Computed values

PBEsol+DMFT predicts that CoSeS [P2<sub>1</sub>3] has a Sommerfeld constant of 11.106 mJ/(mol K²).
PBEsol+DMFT predicts that MnFe2Ni [P4/mmm] (+1.6% biaxial strain in the (001) plane, other dimensions held) has a Sommerfeld constant of 48.16 mJ/(mol K²).
PBEsol+DMFT gives PdCN<sub>2</sub> [P6<sub>3</sub>/mmc] a Sommerfeld constant of 3.716 mJ/(mol K²).
PBEsol+DMFT gives TaNi<sub>5</sub> [P2/m] a Sommerfeld constant of 13.566 mJ/(mol K²).
PBEsol+DMFT gives V<sub>4</sub>ZnC<sub>2</sub>As [P-6m2] (+1.5% uniaxial strain along [11-20]) a Sommerfeld constant of 11.288 mJ/(mol K²).
PBEsol+DMFT predicts that MoRu<sub>4</sub>Cu [I422] has a Sommerfeld constant of 24.570 mJ/(mol K²).
PBEsol+DMFT gives Ta<sub>2</sub>TiO<sub>6</sub> [C2/m] (C2/m order with 33% unlike pairs) a Sommerfeld constant of 16.416 mJ/(mol K²).
PBEsol+DMFT predicts that KVTe<sub>3</sub> [C222<sub>1</sub>] has a Sommerfeld constant of 3.965 mJ/(mol K²).
PBEsol+DMFT predicts that Mo<sub>2</sub>Al<sub>3</sub> [I4/mmm] (+1.2% biaxial strain in the (001) plane) has a Sommerfeld constant of 6.405 mJ/(mol K²).
PBEsol+DMFT predicts that 1T-VS<sub>2</sub> [P-3m1] has a Sommerfeld constant of 7.623 mJ/(mol K²).
PBEsol+DMFT gives TaPd<sub>8</sub>(100) [I4/mmm] (4.1 Å film) a Sommerfeld constant of 9.702 mJ/(mol K²).
PBEsol+DMFT gives NiAl<sub>3</sub> [P-1] a Sommerfeld constant of 4.584 mJ/(mol K²).
PBEsol+DMFT predicts that RuSeF [P3m1] has a Sommerfeld constant of 9.078 mJ/(mol K²).
PBEsol+DMFT predicts that Sr2Ni2Sn2N [C2/m] has a Sommerfeld constant of 11.053 mJ/(mol K²).
PBEsol+DMFT predicts that LaCoIn<sub>5</sub> [P4/mmm] has a Sommerfeld constant of 7.693 mJ/(mol K²).
PBEsol+DMFT gives Sr<sub>2</sub>Fe<sub>2</sub>MnCoSi<sub>4</sub> [C222] a Sommerfeld constant of 40.40 mJ/(mol K²).